First-principles data

orthorhombic CaAlPO (space group Pmc21, #26) | r2SCAN | refractive index for light polarized along the a axis: 2.314 | refractive index for polarisation parallel to the b-axis: 2.184 | nc: 2.193
tetragonal CoSn2 (space group I4/mcm, #140), -0.75% axial strain in the [001] direction | MACE-MPA-0 (machine-learned potential) | ΔE vs. the undeformed cell: 0.470 meV atom⁻¹ | uniaxial stress (tension positive): -1.090 GPa
Sc3TaCo4 (space group P4/mmm) | r2SCAN | formation energy: -0.29 eV per atom
orthorhombic Y3Cu2Ga3 (space group Cmcm, #63) | r2SCAN | ρλ product along the least favorable axis: 35.6 ×10⁻¹⁶ Ω m²